When PtAgLa₂O₆ (C2/m, #12) is calculated with r2SCAN shifted to the HSE06 gap, the refractive index at long wavelengths is 2.74, the electronic permittivity is 7.53, the refractive index at 589 nm is 2.50, the birefringence at long wavelengths is 0.622, the birefringence at 589 nm is 0.467 and the onset of direct absorption at 1 per μm is 1.47 eV. We ran r2SCAN+U shifted to the HSE06 gap on Li₅Fe₂C₂O₁₄P₂ (P1, #1) and found that its refractive index at long wavelengths is 1.70, its electronic permittivity is 2.88, its refractive index at 589 nm is 1.73, its birefringence at long wavelengths is 0.104, its birefringence at 589 nm is 0.123 and its onset of direct absorption at 1 per μm is 3.28 eV.